{"compound": "palladium gallium antimonide Pd6GaSb", "space_group": "P4/mmm", "method": "r²SCAN", "volume [Å³ per atom]": 15}
{"compound": "silver orthoborate", "space_group": "R-3c", "method": "r²SCAN", "hydrostatic bulk modulus [GPa]": 55.0}
{"compound": "barium zinc tin sulfide BaZnSnS4", "space_group": "Fdd2", "system": "point defect K_Ba, Wyckoff 8a (0, 0, 0.5), at the chemical potential limit that most favors the defect", "method": "r²SCAN+rVV10 with HSE06 band edges", "remark": "further charges may be stable", "formation energy with Fermi level at valence band top (charge 0) [eV]": 1.29, "formation energy with Fermi level at valence band top (charge -1) [eV]": 1.89}
{"compound": "calcium ruthenium nitride Ca6RuN5", "space_group": "Cmcm", "method": "HSE", "calculated band gap [eV]": 1.5}
{"compound": "Mg2Pt9In intermetallic", "space_group": "P4/mmm", "method": "r²SCAN", "bulk modulus [GPa]": 211}
{"compound": "barium calcium niobium oxide Ba2CaNb3O9", "space_group": "P-3m1", "method": "MACE-MPA-0 (machine-learned potential)", "shear modulus (Hill average) [GPa]": 66.13, "Young's modulus (Hill average) [GPa]": 175.0, "elastic constant C11 [GPa]": 253.2, "elastic constant C12 [GPa]": 111.1, "elastic constant C13 [GPa]": 130.1, "elastic constant C33 [GPa]": 231.9}
{"compound": "scandium rhodium boride Sc5Rh15B", "space_group": "P4/mmm", "method": "r²SCAN with the coupling to phonons", "Sommerfeld coefficient γ in r2SCAN, with any correction for spin-orbit coupling [mJ/(mol K²)]": 60.71}
{"compound": "brownmillerite barium indate", "system": "point defect W_Ba", "method": "a hydrogen-like model (on r²SCAN's band mass)", "remark": "a hydrogen-like estimate", "defect's donor level by HSE06, below the conduction-band bottom [eV]": 0.02}
{"compound": "Zr2NbAl intermetallic", "space_group": "Cmcm", "method": "r²SCAN", "interband ε2 (3 eV)": 20, "interband ε2 (5 eV)": 8.3}
{"compound": "Tl3NbS4", "space_group": "I-43m", "method": "r²SCAN+rVV10", "shear modulus [GPa]": 6.8, "Young's modulus [GPa]": 18.9, "Poisson ratio": 0.39, "density [g/cm³]": 6.22, "hydrostatic bulk modulus [GPa]": 27.8, "universal anisotropy index": 11}
{"compound": "YScO2Te", "space_group": "P21/m", "method": "r²SCAN with spin–orbit coupling", "undoped carriers of each sign (900 K) [per cm³]": 9.4e+15}
{"compound": "ordered Ga0.4Al0.6P", "space_group": "R3m", "method": "r²SCAN", "volume [Å³ per atom]": 20}
{"compound": "Ba2Fe(BO3)2", "space_group": "P-1", "method": "r²SCAN+U", "rms displacement along one axis at 298 K (Ba) [Å]": 0.092, "rms displacement along one axis at 298 K (Fe) [Å]": 0.089, "rms displacement along one axis at 298 K (B) [Å]": 0.084, "rms displacement along one axis at 298 K (O) [Å]": 0.103}
{"compound": "strontium scandium palladium phosphide Sr2ScPd7P3", "space_group": "I-4m2", "method": "r²SCAN", "phonon energy below which half of the resistivity at 77 K lies [meV]": 12}
{"compound": "BaCuGa2 intermetallic", "space_group": "Cmcm", "method": "PET-OMAD-S (machine-learned potential)", "remark": "without LO-TO splitting", "highest zone-center phonon frequency [cm⁻¹]": 195}
{"compound": "a-La2Si2O7", "system": "point defect N_O", "method": "HSE", "remark": "this method failed its lab check; a learned potential made the glass", "standard deviation over sites of the transition level above valence band (+1/0) [eV]": 0.64, "standard deviation over sites of the transition level above valence band (0/-1) [eV]": 0.28, "standard deviation over sites of the transition level above valence band (+1/-1) [eV]": 0.35}